r2SCAN+rVV10 shifted to the HSE06 gap run on C₁₂H₁₆N₂O (space group P-1) finished: refractive index at long wavelengths = 1.74, electronic permittivity = 3.04, refractive index at 589 nm = 1.79, birefringence at long wavelengths = 0.253, birefringence at 589 nm = 0.302, Abbe number = 18
r2SCAN run on Ba₄MgSi₂N₆ (space group Fddd), at a temperature of 600 K finished: lattice thermal conductivity = 1.7 W/(m K), isotopically pure lattice thermal conductivity = 1.7 W/(m K), lattice thermal conductivity in 100 nm grains = 1.6 W/(m K), lattice thermal diffusivity = 0.78 mm²/s, isochoric heat capacity = 2.17 MJ/(m³ K), heat capacity weighted anharmonic linewidth percent of frequency = 5.3
r2SCAN run on Hf₆NbBi₂ (space group P-62m) finished: colour CIELAB (L*) = 78, colour CIELAB (a*) = 2, colour CIELAB (b*) = 2, colour CIELAB (C*) = 3
r2SCAN+rVV10 run on C₂H₆KO₆P (space group P2₁/c) finished: field gradient Vzz (K) = 1.86 ×10²¹ V/m², field gradient's asymmetry (K) = 0.55, quadrupole coupling size (K) = 2.72 MHz, highest NQR line (K) = 1.43 MHz, field gradient Vzz (P) = 3.78 ×10²¹ V/m², field gradient's asymmetry (P) = 0.80